Computed values

tetragonal ScInN2 (P4/mmm) | DFT (PBE) | volume of the conventional unit cell: 49.37 Å³ | number of atoms in the cell: 4
Ba6As3O (Cmc21) | r2SCAN+rVV10 | unit-cell volume: 1525 Å³ | number of atoms in the cell: 40
orthorhombic perovskite barium zirconium sulfide | revPBE | unit cell volume: 516.0 Å³ | number of atoms in the cell: 20
LaYCu2Hf4N8 (Amm2) | SOGGA | unit cell volume: 382.5 Å³ | number of atoms in the cell: 32
cubic tantalum (Pm-3n) | PET-OMAD-S (machine-learned potential) | volume of the conventional unit cell: 143.8 Å³ | number of atoms in the cell: 8
monoclinic MgCdZn2O4 (Pm) | DFT (PBEsol) | unit cell volume: 102.9 Å³ | number of formula units Z: 1 | volume per atom: 12.86 Å³
C54 TiGe2 (Fddd) | vdW-DF2 | unit cell volume (Z = 8): 432.6 Å³
Zn4Si2O7(OH)2·H2O (Imm2) | PBE+D3 | cell volume V: 467.2 Å³ | number of atoms in the cell: 40
monoclinic W3Hf2Si10 (C2/m) | DFT (PBEsol) | cell volume V: 428.8 Å³ | number of formula units Z: 2 | volume per atom: 14.29 Å³
Si7Ge (P-43m) | DFT (PBEsol) | unit cell volume: 162.8 Å³ | number of formula units Z: 1
Li2PbGeS4 (I-42m) | HSE06 hybrid DFT | volume of the unit cell: 333.3 Å³ | number of formula units Z: 2 | volume per atom: 20.83 Å³
tetragonal Nd2RuOsP2O2 (P-4m2) | r2SCAN meta-GGA | cell volume: 134.5 Å³ | number of atoms in the cell: 8 | volume per atom: 16.81 Å³
monoclinic Pr2RhGe2 (C2/m) | DFT (PBE) | volume of the unit cell (20 atoms): 462.8 Å³
monoclinic silica (C2/c) | DFT (PBE) | conventional cell volume (36 atoms): 496.8 Å³
orthorhombic MnCoZn2 (Pmmm) | SevenNet-0 (machine-learned potential) | volume of the conventional unit cell (Z = 1): 50.31 Å³
tetragonal BaSr3Al2Nb2O12 (I4mm) | SevenNet-l3i5 (machine-learned potential) | unit cell volume: 508.9 Å³ | number of atoms in the cell: 40 | volume per atom: 12.72 Å³
tetragonal ZnCrRhO4 (P4122) | r2SCAN+U | cell volume V: 298.5 Å³ | number of atoms in the cell: 28
B2 TmCd | MACE-MPA-0 (machine-learned potential) | unit cell volume: 50.66 Å³ | number of atoms in the cell: 2
Cu2TlAlSe4 (Fmm2) | r2SCAN meta-GGA | unit-cell volume: 754.1 Å³ | number of formula units Z: 4 | volume per atom: 23.57 Å³
trigonal CdZnO2 (P3m1) | PBEsol+U | unit cell volume: 55.43 Å³ | number of atoms in the cell: 4
BeCd6Se5Te2 (R3m) | PET-MAD-S 1.6 (machine-learned potential) | volume of the conventional unit cell (hexagonal axes): 1209 Å³ | number of atoms in the cell: 42
trigonal Co2Sn3 (P-3m1) | DFT-LDA | unit cell volume (Z = 1): 84.68 Å³
tetragonal Pb2HfTiO6 (P4/mmm) | r2SCAN meta-GGA | volume of the conventional unit cell (10 atoms): 131.4 Å³
trigonal NpAlGa (P3m1) | DFT (PBEsol) | cell volume V (Z = 4): 215.1 Å³
monoclinic Nb2Ta3 (C2/m) | SevenNet-0 (machine-learned potential) | conventional cell volume: 183.1 Å³ | number of formula units Z: 2
HfMoVN3 (Imm2) | TM | cell volume (12 atoms): 122.7 Å³ | volume per atom: 10.23 Å³
rhombohedral CuCoCr2Te6 (R3m) | r2SCAN+rVV10 | volume of the conventional unit cell (hexagonal axes): 2880 Å³ | number of atoms in the cell: 120
tetragonal Pt2SeS (P4/mmm) | AM05 | unit cell volume: 67.33 Å³ | number of formula units Z: 1
tetragonal CrSnSbO6 (P42nm) | HSE06 hybrid DFT | cell volume V: 200.5 Å³ | number of formula units Z: 2
orthorhombic ScCo3Ge3 (Pnma) | r2SCAN meta-GGA | volume of the unit cell: 388.1 Å³ | number of formula units Z: 4 | volume per atom: 13.86 Å³
tetragonal Sc3Ru2Al (P4/mmm) | r2SCAN meta-GGA | conventional cell volume: 104.7 Å³ | number of formula units Z: 1
Si5GeSn4 (I-4m2) | PBEsol+D3(BJ) | volume of the conventional unit cell: 507.4 Å³ | number of atoms in the cell: 20